Computed values

Task: estimate the r²SCAN result for RhPdSn in No. 62.
Answer: bulk resistivity times mean free path along the axis where the product is largest 17.4 ×10⁻¹⁶ Ω m²

Task: estimate the PBEsol+DMFT result for Ta<sub>4</sub>RhFe<sub>3</sub> in No. 123.
Answer: largest paramagnetic-state d-shell local moment at long times 1.106 μB, largest instantaneous d-shell magnetic moment 1.952 μB and quasiparticle mass renormalization 2.352

Task: estimate the PBEsol result for a Nb-on-vanadium substitution (Nb<sub>V</sub>) in Sc<sub>2</sub>VNi<sub>9</sub> in No. 123 (1 in 4).
Answer: DOS near E<sub>F</sub> (about ±0.4 eV) 0.710 states/eV per atom

Q: What does r²SCAN give for Sr<sub>2</sub>Pd<sub>2</sub>Zn in No. 71?
A: The nearest-neighbour Pd–Zn distance is 2.62 Å and the nearest-neighbour Sr–Pd distance is 3.20 Å.

Q: What does r²SCAN give for SmMo<sub>2</sub>SbO<sub>9</sub> in No. 15?
A: The splitting of the top two valence bands is 0.00 eV.

Task: estimate the PBEsol+DMFT result for TaW<sub>2</sub>Mo<sub>5</sub> in No. 131.
Answer: largest paramagnetic-state d-shell local moment at long times 0.000 μB, largest instantaneous d-shell magnetic moment 1.748 μB and quasiparticle mass renormalization 1.070

Q: What does r²SCAN give for SmZn12 in I4/mmm?
A: The average Sm Bader charge is 1.43 e and the average Zn Bader charge is -0.12 e.

Task: estimate the r²SCAN result for Zr<sub>4</sub>V<sub>3</sub>WFe<sub>4</sub> in No. 38.
Answer: magnitude of the spin contribution to the zirconium magnetic moment in the presence of SOC 0.28 μB

Q: What does r²SCAN give for CaLaSi in No. 62?
A: The abs(C<sub>Q</sub>) for La is 43.4 MHz, the highest nuclear quadrupole resonance frequency of lanthanum is 9.12 MHz, the principal component of the electric field gradient at the silicon site is -0.77 ×10²¹ V/m² and the asymmetry parameter η of the Si EFG tensor is 0.52.

Task: estimate the r2SCAN+U+rVV10 result for BaMnSn2Br8 in P-1.
Answer: m<sub>h</sub>* (DOS) 4.7 mₑ, valence band effective density of states N<sub>v</sub> at room temperature 2.5e+20 cm⁻³ and E(VB) − E(VB−1) in the spin channel of the valence-band maximum 0.03 eV

Q: What does HSE06+BSE give for Cs<sub>2</sub>PdH<sub>4</sub> in No. 136 (+2.4% uniaxial strain along [001])?
A: The lowest dipole-allowed exciton energy is 3.040 eV.

Q: What does r2SCAN with the coupling to phonons give for V<sub>2</sub>TcC in No. 166 (spin-orbit: if heavy)?
A: The electronic heat capacity coefficient calculated with r2SCAN, after any correction for spin-orbit interaction is 10.54 mJ/(mol K²).

Task: estimate the r2SCAN shifted to the HSE06 gap result for K2SrGeO4 in I-4.
Answer: real part of the refractive index at 589 nm with the electric field perpendicular to c 1.66 and refractive index n<sub>c</sub> at 589 nm 1.64

Q: What does r2SCAN+rVV10 give for SrLaSeS in No. 160?
A: The principal component of the electric field gradient at the strontium site is -0.54 ×10²¹ V/m², the asymmetry parameter η of the Sr EFG tensor is 0.00, the abs(C<sub>Q</sub>) for Sr is 4.00 MHz, the highest nuclear quadrupole resonance frequency of strontium is 0.667 MHz, the principal component of the electric field gradient at the lanthanum site is -0.08 ×10²¹ V/m² and the asymmetry parameter η of the La EFG tensor is 0.00.

Task: estimate the r²SCAN result for GdZnSn<sub>2</sub> in No. 129.
Answer: √⟨u_c²⟩ of Gd at 298 K 0.096 Å, r.m.s. amplitude of thermal vibration of Gd transverse to the c-axis at T = 298 K 0.090 Å, √⟨u_c²⟩ of Zn at 298 K 0.143 Å, r.m.s. amplitude of thermal vibration of Zn transverse to the c-axis at T = 298 K 0.188 Å, √⟨u_c²⟩ of Sn at 298 K 0.212 Å and r.m.s. amplitude of thermal vibration of Sn transverse to the c-axis at T = 298 K 0.092 Å

Task: estimate the r²SCAN result for Mg2Au3Zn in P4/mmm.
Answer: average Mg Bader charge 1.63 e, average Au Bader charge -1.27 e and average Zn Bader charge 0.57 e

Task: estimate the r²SCAN result for HoRu2Si2 in I4/mmm, #139.
Answer: product λ⟨ω²⟩ of EPC constant and mean square phonon frequency in r2SCAN, with any SOC correction 211 meV² and logarithmic average phonon frequency ω<sub>log</sub> in r2SCAN, including any spin-orbit correction 19.3 meV

Task: estimate the r2SCAN+rVV10 with HSE06 band edges result for a Si-on-Al substitution (Si<sub>Al</sub>) in ordered Ga<sub>0.2</sub>Al<sub>0.8</sub>Sb in No. 44 (site 4d at 0 0.4 0.0, in the growth that favours it most) (remark: further charges may be stable).
Answer: defect formation energy E^f for a mid-gap Fermi level 0.88 eV

Q: What does r²SCAN give for Rb<sub>2</sub>In<sub>3</sub> (102) in No. 139 (outermost layer RbIn<sub>2</sub>, subsurface Rb<sub>2</sub>In<sub>2</sub>)?
A: The work function φ is 2.02 eV.

Q: What does HSE06+D3 give for RnF<sub>3</sub> in No. 14 (on the lattice of XeF3)?
A: The calculated VBM–CBM gap is 4.55 eV.

Q: What does PBEsol+SOC give for Fe<sub>2</sub>CoMn<sub>3</sub> in No. 10?
A: The DOS near E<sub>F</sub> (about ±0.4 eV) is 1.296 states/eV per atom, the maximum local spin moment is 1.222 μB and the max. abs. orbital moment on a single atom is 0.012 μB.

Q: What does r²SCAN give for Ba<sub>2</sub>Ag<sub>4</sub>Sn<sub>5</sub> in No. 71?
A: The bulk resistivity times mean free path along the axis where the product is largest is 30.0 ×10⁻¹⁶ Ω m².

Task: estimate the HSE06 result for ordered AlAs<sub>0.25</sub>Sb<sub>0.75</sub> in No. 160.
Answer: ΔE<sub>f</sub> -0.34 eV/atom

Task: estimate the r2SCAN+rVV10 result for KNaSnS<sub>2</sub> in No. 12.
Answer: number of 3p electrons per potassium atom in filled states 6.0, band center ε_3p − E<sub>VBM</sub> of occupied K states -13.70 eV, number of 5s electrons per tin atom in filled states 1.6, band center ε_5s − E<sub>VBM</sub> of occupied Sn states -5.84 eV, number of 5p electrons per tin atom in filled states 2.1 and number of 3p electrons per sulfur atom in filled states 4.9